Computed values

SrAs2S4 [P1] by PBEsol -> formation energy -0.70 eV/atom
Sr3Cr2O8 [P-1] by r²SCAN+U -> effective density of valence states at 300 K 2.2e+20 per cm³, distance to the next valence band of its spin 0.00 eV, distance to the valence top of the other spin 2.28 eV
C12H17Cl3N2Pd [P-1] by r²SCAN+rVV10 -> energy above hull 196 meV/atom, cohesive energy 4.45 eV/atom, density 1.85 g/cm³
AgCo2O4 [Cm] by r²SCAN+U -> magnetic moment 0.00 μB/atom
Ti3CNS [P-3m1] by r2SCAN -> width of hyperbolic range 0.00 eV, mean interband ε2 from 800 to 2500 nm 49
Th3SiBi2 [Fddd] by r²SCAN+rVV10 -> volume 31.6 Å³/atom
Ag2Zn2Sn [P4/mbm] by r2SCAN -> states at the Fermi level per eV per atom of its element (Ag 4d) 0.045, states at the Fermi level per eV per atom of its element (Zn 3d) 0.005, states at the Fermi level per eV per atom of its element (Sn 5s) 0.094, states at the Fermi level per eV per atom of its element (Sn 5p) 0.41
Sc2Mg2CuAgAu2 [P-4m2], (101) surface, ending in half a plane of CuAg over 2 Mg by r2SCAN -> work function 3.57 eV